Computed values

r2SCAN+U+rVV10 run on SrMnCl₄ (I4₁/amd, no. 141) finished: unit cell volume = 712.3 Å³, number of atoms in the cell = 24, volume per atom = 29.68 Å³
r2SCAN run on MgHgO₂ (R3̄m, no. 166) finished: volume of the conventional unit cell (hexagonal axes) = 160.0 Å³, number of formula units Z = 3
r2SCAN run on Ga4Al2PSb5 (P3m1) finished: conventional cell volume (Z = 1) = 329.5 Å³
PET-OMat-S (machine-learned potential) run on TiHfCu₂Ge₄ (P4mm, no. 99) finished: unit cell volume = 126.3 Å³, number of formula units Z = 1
r2SCAN run on NbFe₂Pt₈ (C2/m, no. 12) finished: unit cell volume (Z = 2) = 330.9 Å³, volume per atom = 15.04 Å³
SG4 run on Sr₅N₂SeS (Cm, no. 8) finished: conventional cell volume = 453.4 Å³, number of atoms in the cell = 18
rigid-ion Morse (force field) run on Ruddlesden-Popper Sr2TiO4 (I4/mmm) finished: cell volume V (Z = 2) = 193.8 Å³
SCAN run on SrPbFeTaO₆ (F4̄3m, no. 216) (remark: not the ground state) finished: unit-cell volume = 504.8 Å³, number of formula units Z = 4
LDA run on AuNCO (Cmcm, no. 63) finished: unit-cell volume = 220.9 Å³, number of atoms in the cell = 16, volume per atom = 13.81 Å³
AM05 run on Zn₂Mo₃O₈ (P6₃mc, no. 186) finished: unit cell volume = 284.2 Å³, number of formula units Z = 2
r2SCAN+rVV10 run on C13H12O3 (P21) finished: unit cell volume = 518.6 Å³, number of atoms in the cell = 56
r2SCAN run on Cs₃SO₄Cl (P4̄3m, no. 215) finished: unit-cell volume (Z = 1) = 254.0 Å³
rev-vdW-DF2 run on GeBi₂Te₄ (I4̄m2, no. 119) finished: cell volume V (14 atoms) = 484.7 Å³, volume per atom = 34.62 Å³
r2SCAN run on W₅AuBi (P3m1, no. 156) finished: unit cell volume (77 atoms) = 1453 Å³, volume per atom = 18.87 Å³
MACE-MPA-0 (machine-learned potential) run on NiPO4 (P3121) finished: volume of the unit cell (18 atoms) = 257.5 Å³
HSE06+D3 run on NdFeTe₃ (P4/nmm, no. 129) finished: cell volume = 274.2 Å³, number of formula units Z = 2